DFT results

Crystal & Space group & Method & Remark & max-to-min anisotropy ratio of the phonon thermal conductivity at 300 K from r²SCAN BTE calculations & Minimum principal component of κph(300 K) from the BTE at the r²SCAN level [W m⁻¹ K⁻¹] & Tr(κL)/3 at 300 K from DFT (r2SCAN) and the Boltzmann transport equation [W m⁻¹ K⁻¹] \\
\hline
triclinic Ba2SiSb4 & P-1, no. 2 & Boltzmann equation in r²SCAN & without scattering by electrons; metallic, and in good metals electrons carry most of the heat; the lattice part leaves out scattering by electrons, so may be too high & 1.52 & 0.96 & 1.14 \\